{"formula": "AlYSr₂S₅", "sg": "Cmc2₁", "case": "holes in the valence band", "xc": "r²SCAN with spin–orbit coupling", "900 K Seebeck coefficient when doped to 1e+18 carriers per cubic centimeter [μV/K]": 715, "900 K Seebeck coefficient when doped to 1e+19 carriers per cubic centimeter [μV/K]": 517, "900 K Seebeck coefficient when doped to 1e+20 carriers per cubic centimeter [μV/K]": 323, "900 K Seebeck coefficient when doped to 1e+21 carriers per cubic centimeter [μV/K]": 159}
{"formula": "alpha-SrCN2", "sg": "Pnma", "case": "(111) surface", "xc": "DFT-r2SCAN", "surface energy per unit area [J m-2]": 0.58}
{"formula": "SnRhSm", "sg": "P-62m", "case": "isolated Mn impurity", "xc": "DFT-r2SCAN", "remark": "it replaces Sn; 4f moments left out", "enthalpy of dissolution per solute atom at saturation [eV]": 0.20, "change in volume on solute incorporation [Å³ per solute atom]": -3.3, "μ_solute [μ_B]": 4.1}
{"formula": "AgAlGe2O6", "sg": "C2/c", "case": "electrons", "xc": "HSE06 with spin–orbit coupling", "900 K Seebeck coefficient when doped to 1e+18 carriers per cubic centimeter [μV/K]": -523, "900 K Seebeck coefficient when doped to 1e+19 carriers per cubic centimeter [μV/K]": -326, "900 K Seebeck coefficient when doped to 1e+20 carriers per cubic centimeter [μV/K]": -146}
{"formula": "HfRh on AlGaN2(000-1)", "xc": "r²SCAN with HSE06 band edges", "remark": "this method failed its lab check", "barrier height Φ_Bn [eV]": 1.62, "barrier height Φ_Bp [eV]": 2.57}
{"formula": "MgTbKBr₆", "sg": "P-31c", "xc": "DFT-HSE06", "remark": "4f levels left out", "calculated band gap E_g [eV]": 5.53}
{"formula": "Mg5Pd2Zn5", "sg": "Immm", "xc": "DFT-r2SCAN", "stiffness coefficient c44 [GPa]": 41.0, "stiffness coefficient c55 [GPa]": 55.9, "stiffness coefficient c66 [GPa]": 18.4}
{"formula": "Ca4Ir7Sb6", "sg": "Im-3m", "xc": "DFT-r2SCAN", "nearest-neighbour Ir–Sb distance [Å]": 2.70, "nearest-neighbour Ca–Ir distance [Å]": 3.09}
{"formula": "ZrMgO₃", "sg": "R-3", "xc": "r²SCAN shifted to the HSE06 gap", "refractive index in the long-wavelength limit": 1.93, "clamped-ion dielectric permittivity ε(∞)": 3.71, "n(589 nm)": 1.96, "long-wavelength birefringence": 0.100, "refractive-index anisotropy at 589 nm": 0.107, "ν_d": 44}
{"formula": "YAgNa₂Br₆", "sg": "R3", "xc": "r²SCAN+rVV10", "m_e* in the ab plane [mₑ]": 0.98, "electron effective mass along c [mₑ]": 0.96}
{"formula": "Ti2VIr", "sg": "Fm-3m", "xc": "WC", "calculated band gap E_g [eV]": 0.00}
{"formula": "AlCr₃FeMgO₈", "sg": "R3m", "case": "V_Cr⁰, simulation box of 28 atoms", "xc": "DFT-HSE06", "remark": "not the ground state", "density of states within about 0.4 eV of the Fermi energy [states/eV per atom]": 0.013, "total spin magnetic moment of the cell [μ_B]": 24, "largest single-site spin moment (m_max) [μ_B]": 3.976}
{"formula": "AlGa₂AgBa", "sg": "I-4m2", "xc": "DFT-r2SCAN", "number of 5p electrons per barium atom in filled states": 5.9, "occupied Ba 5p band center relative to the Fermi level [eV]": -13.35, "number of 4d electrons per silver atom in filled states": 9.8, "occupied Ag 4d band center relative to the Fermi level [eV]": -5.00, "number of 4s electrons per gallium atom in filled states": 1.3, "occupied Ga 4s band center relative to the Fermi level [eV]": -6.32}
{"formula": "P213 RhSi(110) on P-4m2 AlGaAs2(112) [zincblende (110)]", "xc": "r²SCAN+rVV10", "remark": "this method failed a lab check: work of separation", "work per unit area to separate the interface into two free surfaces [J m-2]": 1.31}
{"formula": "cubic holmium monotelluride (100)/tetragonal AlGaAs₂(100) [zincblende (110)]", "xc": "r²SCAN+rVV10", "remark": "this method failed a lab check: work of separation", "work per unit area to separate the interface into two free surfaces [J m-2]": 0.975}
{"formula": "Co₃Fe₂", "sg": "R-3m", "xc": "DFT-r2SCAN", "magnetic polarization J [T]": 2.34, "spin polarization ratio at the Fermi level [%]": -48}
{"formula": "BiZnFeO5", "sg": "P21/c", "xc": "r²SCAN+U", "heat of formation [eV per atom]": -1.31}
{"formula": "Ag₉Pd₄La₁₁", "sg": "Cmmm", "xc": "DFT-r2SCAN", "La 5d partial density of states at the Fermi level per eV per La atom": 1.14, "La 4f partial density of states at the Fermi level per eV per La atom": 0.12, "Pd 4d partial density of states at the Fermi level per eV per Pd atom": 0.10, "Ag 4d partial density of states at the Fermi level per eV per Ag atom": 0.058}
{"formula": "CrAuSe₄", "sg": "P2/m", "case": "T/K = 300", "xc": "DFT-r2SCAN", "median phonon group velocity (heat-carrying modes, minimum-κ direction) [km/s]": 1.1, "median relaxation time of heat-carrying phonons along the lowest-κ direction [ps]": 50}
{"formula": "Pb4Ho3InO14", "sg": "R-3m", "xc": "DFT-r2SCAN", "atomic volume [Å³/atom]": 13.6}
{"formula": "Ag₂SiTe₃", "sg": "Cc", "case": "holes in the valence band", "xc": "HSE06 with spin–orbit coupling", "maximum S²σ/τ at room temperature [×10¹⁰ W/(m K² s)]": 6.9, "maximum S²σ/τ at 600 K [×10¹⁰ W/(m K² s)]": 19, "maximum S²σ/τ at 900 K [×10¹⁰ W/(m K² s)]": 29}
{"formula": "Zn₂CdTe₃ (010) surface", "sg": "Cc", "xc": "r²SCAN+rVV10", "surface energy per unit area [J m-2]": 0.41}
{"formula": "Li4NdHo3Se8", "sg": "R-3m", "xc": "r²SCAN shifted to the HSE06 gap", "refractive index in the long-wavelength limit": 2.48, "clamped-ion dielectric permittivity ε(∞)": 6.16, "n(589 nm)": 2.66, "long-wavelength birefringence": 0.112, "refractive-index anisotropy at 589 nm": 0.154, "threshold energy for direct absorption of 1 per micrometer [eV]": 3.34}
{"formula": "AlFe₂Ca", "sg": "Pmma", "xc": "DFT-r2SCAN", "magnetic polarization J [T]": 0.74, "spin polarization ratio at the Fermi level [%]": -22}
{"formula": "GaZn₄Ni₅", "sg": "P4/mmm", "xc": "DFT-r2SCAN", "number of 3d electrons per nickel atom in filled states": 9.0, "occupied Ni 3d band center relative to the Fermi level [eV]": -1.92, "number of 3d electrons per zinc atom in filled states": 10, "occupied Zn 3d band center relative to the Fermi level [eV]": -7.48, "number of 4s electrons per gallium atom in filled states": 1.1, "occupied Ga 4s band center relative to the Fermi level [eV]": -7.92}
{"formula": "GaBaGe", "sg": "P6₃/mmc", "xc": "DFT-r2SCAN", "heat of formation [eV per atom]": -0.65}
{"formula": "Sn₃As₄", "sg": "P-43m", "xc": "r²SCAN+rVV10, harmonic", "lowest optical phonon frequency ω_opt(Γ) in r2SCAN (< 0 if imaginary) [cm-1]": 59, "highest Γ-point phonon frequency without LO-TO splitting (r2SCAN) [cm-1]": 227, "min. cell-doubling phonon freq. (r2SCAN, imaginary as negative) [cm-1]": 32, "frequency of the most unstable phonon mode from r2SCAN (negative, or 0 if all modes are stable) [cm-1]": 0, "ω_max (r2SCAN) [cm-1]": 238, "mean vibrational frequency from the r²SCAN functional [cm-1]": 144}
{"formula": "rocksalt TiN", "xc": "DFT-r2SCAN", "nearest-neighbour Ti–N distance [Å]": 2.12}
{"formula": "BaIrAgIn2", "sg": "P4/mmm", "xc": "DFT-r2SCAN", "reflectivity for light of wavelength 450 nm [%]": 46, "reflectivity for light of wavelength 550 nm [%]": 42, "reflectivity for light of wavelength 633 nm [%]": 40, "reflectivity for light of wavelength 650 nm [%]": 39}
{"formula": "KCs₂HTe₂O₈", "sg": "C2/m", "xc": "r²SCAN+D3(BJ)-ATM", "remark": "doubtful", "reciprocal of the direction-averaged inverse hole effective mass [mₑ]": 6.816}
{"formula": "Nb5B6", "sg": "Cmmm", "xc": "DFT-r2SCAN", "median phonon energy weighted by contribution to the resistivity at 77 K [meV]": 27}
{"formula": "CaFe₄P₄O₁₆", "sg": "P-1", "xc": "r²SCAN+U shifted to the HSE06 gap", "n at 589 nm along the indicatrix axis 29° from the crystallographic c axis": 1.73, "n(589 nm) at 38° from the a axis": 1.79, "n(589 nm) at 52° from the a axis": 1.80}